First-principles data

With HSE06, we obtain for triclinic C₉H₄ClErN₂O₈ (P1̄) (remark: 4f levels left out) a computed band gap Eg of 3.89 eV.
With r2SCAN, we obtain for tetragonal Ba₂In₂O₅ (barium indate) (I4̄2m) a frequency of the strongest IR mode of 557 cm⁻¹, a maximum IR mode intensity of 1216 km/mol, a ΣI_IR of 5896 km/mol and a highest infrared-active longitudinal optical mode frequency of 714 cm⁻¹.
With r2SCAN, we obtain for orthorhombic RhYH₃ (Cmcm) a main component Vzz of the EFG tensor at Y of -3.40 ×10²¹ V/m², a η of the EFG at Y of 0.63, a main component Vzz of the EFG tensor at Rh of 4.01 ×10²¹ V/m² and a η of the EFG at Rh of 0.21.
With PBEsol, we obtain for trigonal AlKSe₂O₈ (P3̄m1) (pressure: 8 GPa) an effective mass of electrons of 0.50 m_0.
Calculations on the (100) surface of rock-salt SnP (Fm-3m) with r2SCAN yield a vacuum work function of 4.35 eV.
With r2SCAN, we obtain for ThCr2Si2-type Ir₂LaSi₂ a mean on-site force constant Φii of La of 127 N/m, a mean on-site force constant Φii of Ir of 253 N/m and a mean on-site force constant Φii of Si of 190 N/m.
With r²SCAN + SOC, we obtain for C7H2Ag2O6 (C2/c) a thermopower S (undoped, best-conducting direction, 900 K) of 259 μV/K and a zero-doping Seebeck coefficient at 900 K in the second most conductive principal direction of 894 μV/K.
Calculations on Rb2CuCoCl6 (C2/m) with r²SCAN+U yield a V/N of 24.3 Å³/atom.
With r2SCAN, we obtain for ScMg2Pd2Zn2 (C2/m) a Sc 3d electron count per atom (filled states) of 1.9, an occupied Sc 3d band center relative to the Fermi level of -2.39 eV, a Pd 4d electron count per atom (filled states) of 9.5, an occupied Pd 4d band center relative to the Fermi level of -3.54 eV, a Zn 3d electron count per atom (filled states) of 10 and an occupied Zn 3d band center relative to the Fermi level of -7.58 eV.
Calculations on orthorhombic CdAl₂O₄ (cadmium aluminate) (Pnma) with SevenNet-0 (machine-learned potential) yield a min. optical phonon freq. at Γ (imag. as negative) of 65.41 cm⁻¹.
Calculations on CaLaY2Te4 (P2/m) with r²SCAN+rVV10 yield a main component Vzz of the EFG tensor at Ca of -0.03 ×10²¹ V/m², a main component Vzz of the EFG tensor at La of 0.64 ×10²¹ V/m², a η of the EFG at La of 0.06, a La quadrupolar coupling magnitude of 3.17 MHz and a highest NQR transition frequency for La of 0.679 MHz.
Calculations on a sheet of 1T-HfSe2 (P-3m1) (1 layer) with PET-MAD-S 1.6+D3(BJ) (machine-learned potential) yield a cleavage energy of 0.34 J/m2.